Calculated properties

Task: estimate the r2SCAN meta-GGA result for intermetallic TiIr$_{4}$Ga$_{3}$ in #51.
Answer: resistivity times mean free path along worst axis 57.6 ×10⁻¹⁶ Ω m²

Q: What does r²SCAN+rVV10 give for IrLa$_{4}$TeS$_{2}$ in #10?
A: The resistivity times mean free path along worst axis is 44.3 ×10⁻¹⁶ Ω m².

Q: What does r2SCAN meta-GGA give for intermetallic TaCoRhCu in #47?
A: The resistivity times mean free path along worst axis is 33.5 ×10⁻¹⁶ Ω m².

Q: What does r2SCAN meta-GGA give for intermetallic Ca$_{4}$ScAg$_{5}$ in #123?
A: The resistivity times mean free path along worst axis is 13.3 ×10⁻¹⁶ Ω m².

Task: estimate the r2SCAN meta-GGA result for intermetallic Pd$_{5}$Sn$_{7}$ in #107.
Answer: resistivity times mean free path along worst axis 26.6 ×10⁻¹⁶ Ω m²

Task: estimate the r2SCAN meta-GGA result for intermetallic Ni$_{2}$RuIr$_{2}$ in #71.
Answer: resistivity times mean free path along worst axis 6.80 ×10⁻¹⁶ Ω m² and spin polarisation of current -4 %

Task: estimate the r2SCAN meta-GGA result for calcium magnesium nickel germanide (CaMgNiGe$_{2}$) in #119.
Answer: resistivity times mean free path along worst axis 19.8 ×10⁻¹⁶ Ω m²

Task: estimate the r2SCAN meta-GGA result for intermetallic MgNi$_{2}$Sn$_{4}$ in #166.
Answer: resistivity times mean free path along worst axis 24.9 ×10⁻¹⁶ Ω m²

Q: What does r2SCAN meta-GGA give for lanthanum copper indium germanide (LaCu$_{2}$InGe) in #129?
A: The resistivity times mean free path along worst axis is 20.3 ×10⁻¹⁶ Ω m².

Q: What does r2SCAN meta-GGA give for PdPt6Zn2 in C2/m?
A: The resistivity times mean free path along worst axis is 10.3 ×10⁻¹⁶ Ω m².

Task: estimate the r2SCAN meta-GGA result for barium palladium silicide (BaPdSi) in #14.
Answer: resistivity times mean free path along worst axis 60.1 ×10⁻¹⁶ Ω m²

Q: What does r2SCAN meta-GGA give for intermetallic CoRh$_{2}$Ir$_{8}$ in #12?
A: The resistivity times mean free path along worst axis is 11.7 ×10⁻¹⁶ Ω m².

Q: What does r²SCAN+rVV10 give for barium zirconium zinc arsenide (BaZrZnAs$_{3}$) in #11?
A: The resistivity times mean free path along worst axis is 106 ×10⁻¹⁶ Ω m².

Task: estimate the r2SCAN meta-GGA result for intermetallic CeCdTl in #194.
Answer: resistivity times mean free path along worst axis 51.4 ×10⁻¹⁶ Ω m²

Q: What does r2SCAN meta-GGA give for calcium palladium antimonide (Ca$_{2}$Pd$_{3}$Sb) in #166?
A: The resistivity times mean free path along worst axis is 20.1 ×10⁻¹⁶ Ω m².

Q: What does r2SCAN meta-GGA give for intermetallic TiNbV in #129?
A: The resistivity times mean free path along worst axis is 32.9 ×10⁻¹⁶ Ω m².